Calculated properties

In3GaSb4 [I-42m] by PET-OMAD-S (machine-learned potential) → C44 27.87 GPa, VRH Poisson's ratio 0.290, empirically estimated Vickers hardness 3.162 GPa, longitudinal sound velocity v_l (polycrystalline) 3.531 km s⁻¹, transverse elastic wave velocity in the polycrystal 1.921 km s⁻¹, elastic-constant Debye temperature T_D 199.0 K
HfInTe₂ [R-3m, No. 166] by DFT (PBEsol) → C44 -0.29 GPa, direction-averaged Drude plasma frequency 4.487 eV, bare in-plane plasma frequency ω_p,ab 5.062 eV, ħω_p,c 3.026 eV, ρ × λ (directional average) 16.25 10⁻¹⁶ Ω m², basal-plane ρλ 12.99 10⁻¹⁶ Ω m²
Zr₃Ta₂AlC₂ [P3m1, No. 156] by PET-OMat-S (machine-learned potential) → C44 33.79 GPa, VRH Poisson's ratio 0.337, longitudinal sound velocity v_l (polycrystalline) 4.843 km s⁻¹, transverse elastic wave velocity in the polycrystal 2.399 km s⁻¹, elastic-constant Debye temperature T_D 313.7 K
CaLaCeZn [I4/mmm] by PET-OMat-S (machine-learned potential) → C44 21.31 GPa, VRH Poisson's ratio 0.254, longitudinal sound velocity v_l (polycrystalline) 3.177 km s⁻¹, transverse elastic wave velocity in the polycrystal 1.825 km s⁻¹, elastic-constant Debye temperature T_D 189.2 K
LuInO3 [R3c], on the lattice of LuBiO3 by MACE-MPA-0 (machine-learned potential) → C44 41.54 GPa, VRH Poisson's ratio 0.232, longitudinal sound velocity v_l (polycrystalline) 4.299 km s⁻¹, transverse elastic wave velocity in the polycrystal 2.540 km s⁻¹, elastic-constant Debye temperature T_D 336.9 K
Mn₃Co₄Ga [P4/mmm, No. 123] by SevenNet-l3i5 (machine-learned potential) → C44 134.3 GPa, VRH Poisson's ratio 0.203, longitudinal sound velocity v_l (polycrystalline) 4.548 km s⁻¹, transverse elastic wave velocity in the polycrystal 2.775 km s⁻¹, elastic-constant Debye temperature T_D 402.6 K
PbCdSnSe3 [P3m1] by DFT (PBEsol) → C44 29.67 GPa, VRH Poisson's ratio 0.323, longitudinal sound velocity v_l (polycrystalline) 3.548 km s⁻¹, transverse elastic wave velocity in the polycrystal 1.813 km s⁻¹, elastic-constant Debye temperature T_D 205.1 K
AlNO4 [I-4] by MACE-MPA-0 (machine-learned potential) → C44 31.90 GPa, VRH Poisson's ratio 0.290, longitudinal sound velocity v_l (polycrystalline) 6.502 km s⁻¹, transverse elastic wave velocity in the polycrystal 3.537 km s⁻¹, elastic-constant Debye temperature T_D 522.8 K